Computed values

According to r2SCAN+U, NiScF5 [C2/c] has a magnetic moment of 0.00 μB per atom.
According to DFT-HSE06, ScIn3S6 [R-3] (+1% biaxial strain in the (10-10) plane, other dimensions held) has a theoretical band-gap energy of 2.00 eV.
According to r2SCAN+D4, SbAsN6 [R3] (+1.5% uniaxial strain along [11-20]) has a total energy per atom referenced to zero strain of 0.722 meV per atom and an applied uniaxial stress (σ > 0 for tension) of 1.327 GPa.
At the r2SCAN+rVV10 level, CsErZnTe3 [Cmcm] (at 300 K) shows a median speed of heat-carrying phonons along the highest-κ direction of 1.1 km/s and a median phonon scattering time for heat-carrying modes in the direction of best heat conduction of 12 ps.
According to r2SCAN+U, FeOF [Pnma] has a DOS effective mass md* of the conduction band of 13 m₀, an electron effective density of states (Nc) at 300 K of 1.2e+21 cm⁻³, an energy offset of the next same-spin conduction band of 0.00 eV, a hole effective mass mp* of 3.7 m₀, a hole density-of-states effective mass of 8.8 m₀ and an effective density of states for holes at T = 300 K of 6.5e+20 cm⁻³.
At the DFT-r2SCAN level, Ta2Nb2C5 [Cm] shows a mean atomic volume of 12.1 A^3/atom.
At the DFT-r2SCAN level, SmPO4 [P6422] shows an elastic stiffness C11 of 185 GPa, an elastic stiffness C12 of 65.4 GPa, an elastic stiffness C13 of 62.9 GPa, an elastic stiffness C33 of 260 GPa and an elastic stiffness C44 of 47.2 GPa.
At the DFT-r2SCAN level, ordered Rb0.5K0.5OsO4 [I-4m2] shows a Curie temp. of 13 K, a mean-field ordering temperature of 25 K, a Weiss constant θ of 25 K, a bandwidth of spin-wave excitations of 32 meV, a spin wave stiffness D of 23 meV Å² and an exchange stiffness A of 0.08 pJ/m.
According to DFT-HSE06, CoNiW2As4 [P-3m1] has a lowest Γ-point phonon frequency excluding acoustic modes (imaginary reported as negative) of 84.14 1/cm.
At the r2SCAN+rVV10 level, a vertical GaSe/CdPSe3 heterostructure of monolayers shows an E_bind of 12.15 meV/Å², a vertical distance between the layers of 3.582 angstrom and an interface dipole (ID) of 0.00 eV.
According to DFT-HSE06, CaPdO2 [C2/m] has a theoretical Eg (direct) of 3.55 eV.
According to HSE06+BSE, LiO (dilithium peroxide) [C2/m] (-2.4% uniaxial strain along [010]) has a binding energy of the first direct exciton of 2.768 eV and an energy of the first bright exciton of 4.215 eV.
According to DFT-r2SCAN, melt-quenched amorphous Al19Ti31Zr50 (remark: a learned potential made the glass) has a Kubo–Greenwood electrical resistivity at 300 K of 172 uOhm cm.
According to r2SCAN+rVV10 with HSE06 band edges, a vacant zinc site in AgZnGaTe3 [Cm] (remark: further charges may be stable) has a zero-phonon line (ZPL) for electron capture at q = -1 of 0.68 eV, a reorganization energy for electron capture by the q = -1 defect of 0.07 eV, an emission peak energy for radiative electron capture in charge state -1 of 0.61 eV and an emission linewidth at 300 K for electron capture by the -1 charge state of 0.14 eV.
According to r2SCAN+rVV10 shifted to the HSE06 gap, CdC10N2H8I2 [Cmmm] has a theoretical energy difference ΔE (absorption onset minus band gap) of 0.53 eV, a threshold energy for direct absorption of 10 per micrometer of 4.31 eV, an optical absorption coefficient for vertical transitions at a wavelength of 589 nm of 0.00 per μm and an ideal PCE at 0.5 μm absorber thickness (direct transitions only) of 2.8 %.
According to DFT-HSE06, Co5Al4Pb [P4/mmm] has a formation enthalpy of -0.11 eV atom⁻¹.